First-principles data

Within r²SCAN+rVV10, SiC₂N₄ (100) (distorted by relaxation) on RuAl (100) (remark: an idealized interface; this method failed its lab check) is found to have an inverse areal capacitance of the interface with ions held fixed of -7.4 m²/F and an interface contribution to EOT (frozen ions) of -2.5 angstrom.